Calculated properties

Task: estimate the GGA-PBE result for rhombohedral SnPbSSe [No. 160].
Answer: conventional cell volume (hexagonal axes) 332.8 Å³ and number of atoms in the cell 12

Task: estimate the r2SCAN+U+rVV10 result for monoclinic Fe5Cl12 [No. 10].
Answer: conventional cell volume 380.8 Å³ and number of atoms in the cell 17

Q: What does PBE+D3 give for rock-salt YS [No. 225]?
A: The conventional cell volume (8 atoms) is 163.4 Å³.

Task: estimate the B3LYP result for tetragonal WO3 [No. 113].
Answer: conventional cell volume (Z = 4) 227.3 Å³